ZnIn2SnSb4 in Pmm2 was studied in SOGGA, where its ΔE relative to the I-42m configuration equals 16.06 meV atom⁻¹.